Calculated properties

Within DFT-HSE06, rhombohedral Sm2Ga2Te (R-3m, rhombohedral) (remark: 4f levels left out) is found to have a calculated band gap of 0.00 eV.
Within HSEsol, orthorhombic BeSiN2 (Pna21) (+1.5% biaxial strain in the (001) plane) is found to have a calculated band gap of 6.41 eV.
Within r2SCAN+rVV10, monoclinic RbAcMnSe3 (P21/m, monoclinic) is found to have a band centre from the valence band top (filled shells, Ac 5f) of -1.97 eV, an electrons per atom (filled shells, Se 4p) of 4.8 and a band centre from the valence band top (filled shells, Se 4p) of -1.61 eV.
Within r2SCAN + SOC, holes in orthorhombic Mg2ScO2(BO3) (Pbam, orthorhombic) is found to have a Seebeck coefficient at 300 K (doping 1e+18 per cm³) of 689 μV/K, a Seebeck coefficient at 300 K (doping 1e+19 per cm³) of 491 μV/K, a Seebeck coefficient at 300 K (doping 1e+20 per cm³) of 295 μV/K and a Seebeck coefficient at 300 K (doping 1e+21 per cm³) of 111 μV/K.
marcasite-type RuTe2 (Pnnm) was studied in r2SCAN + SOC (remark: The undoped crystal's own electrons and holes change the coefficient by 10 μV/K or more up to 10¹⁸ per cm³ at 600 K and up to 10¹⁹ at 900 K, and the second set's often at heavier doping and lower temperature too. Those values hang on the gap, and on giving electrons and holes the same relaxation time. r2SCAN usually makes a gap too narrow. HSE06 gives these bands a gap of 0.97 eV), where its undoped Seebeck coefficient (a, 300 K) equals 478 μV/K, its undoped Seebeck coefficient (a, 600 K) equals 234 μV/K, its undoped Seebeck coefficient (a, 900 K) equals 109 μV/K, its undoped Seebeck coefficient (b, 300 K) equals -16 μV/K, its undoped Seebeck coefficient (b, 600 K) equals -69 μV/K and its undoped Seebeck coefficient (b, 900 K) equals -91 μV/K.
Within r2SCAN with HSE06 band edges, hydrogen in an interstitial position in rhombohedral Ba2SrTeO6 (R-3, rhombohedral) is found to have an emission width at 300 K (hole capture at charge -1) of 0.72 eV.
Within r2SCAN shifted to the HSE06 gap, trigonal CaZn2As2 (P-3m1, trigonal) is found to have a refractive index at long wavelengths of 3.19, an electronic permittivity of 10.2, a refractive index at 589 nm of 3.76, a birefringence at long wavelengths of 0.042, a birefringence at 589 nm of 0.021 and an onset of direct absorption at 1 per μm of 1.98 eV.
SrHfS3 (P21/m) was studied in DFT-r2SCAN, where its volume equals 24.5 Å³ per atom.
Within r2SCAN+rVV10 with HSE06 band edges, Ir(111)/Sn-terminated CaSnO3(010) (orthorhombic perovskite structure) is found to have an electron barrier of 1.85 eV.
trigonal Hg2PaF6 (P-31m, trigonal) was studied in DFT-r2SCAN, where its nearest neighbours (Pa–F) equals 2.10 Å and its nearest neighbours (Hg–Hg) equals 2.90 Å.
hexagonal ReIr (P-6m2, hexagonal) was studied in DFT-r2SCAN, where its nearest neighbours (Re–Ir) equals 2.70 Å.
Within r2SCAN+rVV10, rhombohedral Ba4La3YTe8 (R-3m, rhombohedral) is found to have a mean interband ε2 from 800 to 2500 nm of 2.1.